Calculated properties

formula & space group & method & result \\
\hline
MgBi$_2$O$_4$ & #12 & SevenNet-0+D3(BJ) (machine-learned potential) & volume of the unit cell (14 atoms) 204.1 Å³ \\
double perovskite Cs$_2$InSbBr$_6$ & - & HSEsol & volume of the unit cell 1550 Å³; number of atoms in the cell 40 \\